First-principles data

According to PBE+U, TlVGe₂O₆ (No. 15) has a unit cell volume (40 atoms) of 543.2 Å³. At the r2SCAN level, RuCo₂Al (No. 225) shows a cell volume (Z = 4) of 197.6 Å³. According to MACE-MPA-0 (machine-learned potential), Li₂CdSiSe₄ (No. 82) has a cell volume (Z = 2) of 400.6 Å³. At the PBEsol+D3 level, Na₂LiAg₃C₆ (No. 155) shows a cell volume (hexagonal axes) of 672.0 Å³ and a number of formula units Z of 3. At the PBEsol level, MgCu₂S₂Se (No. 119) shows a unit cell volume of 235.1 Å³ and a number of atoms in the cell of 12. At the r2SCAN level, potassium metagallate (No. 122) shows a volume of the conventional unit cell of 240.8 Å³ and a number of formula units Z of 4. According to r2SCAN+rVV10, C17H12BrCl4NO2 (P21) has a cell volume (74 atoms) of 891.0 Å³. According to PBEsol, RbSr2AsI2 (P-6m2) has a unit-cell volume (Z = 1) of 229.0 Å³. At the r2SCAN level, MgNiGa₅ (No. 123) shows a unit-cell volume of 113.7 Å³ and a number of formula units Z of 1. According to r2SCAN, Pr₂MgCu₆ (No. 12) has a volume of the conventional unit cell (18 atoms) of 307.8 Å³. At the PET-OMAD-S (machine-learned potential) level, Sc4PdCu2Ga (R-3m) shows a cell volume (hexagonal axes, 24 atoms) of 413.1 Å³. According to HSE06, cubic trilithium antimonide has a cell volume V of 276.4 Å³ and a number of formula units Z of 4. At the r2SCAN level, Ti₆ZnGe (No. 187) shows a volume of the unit cell (8 atoms) of 127.8 Å³ and a volume per atom of 15.97 Å³. At the LDA level, yttrium(III) phosphide (No. 225) shows a unit-cell volume of 171.8 Å³ and a number of formula units Z of 4. According to PBE, MgZn2S3 (P3m1) has a unit cell volume of 126.7 Å³ and a number of formula units Z of 1. According to PET-OMat-S (machine-learned potential), Mo₅Cu₂ (No. 12) has a unit-cell volume (Z = 2) of 208.7 Å³. According to MACE-MPA-0+D3(BJ) (machine-learned potential), Si₂CN₄ (No. 41) has a unit-cell volume of 375.2 Å³ and a number of formula units Z of 4. According to PET-MAD-S 1.6 (machine-learned potential), KCdSb (P4/nmm) has a unit-cell volume (6 atoms) of 191.9 Å³. According to PBEsol, Mg₂PbS₃ (No. 164) has a cell volume V (Z = 1) of 120.6 Å³. At the PBEsol level, Sn₃PO₄F₃ (No. 146) shows a unit cell volume (hexagonal axes, Z = 3) of 565.8 Å³. According to PBE, TlI (Fm-3m) has a cell volume (8 atoms) of 366.9 Å³. At the r2SCAN level, Cu₅(SeO₃)₄Cl₂ (No. 14) shows a cell volume (Z = 2) of 688.2 Å³ and a volume per atom of 14.96 Å³. According to r2SCAN, MgRh₆SiAs₃ (No. 187) has a unit cell volume (Z = 1) of 163.1 Å³. At the r2SCAN level, La6AgAuO12 (C2/m) shows a unit-cell volume of 619.2 Å³ and a number of atoms in the cell of 40.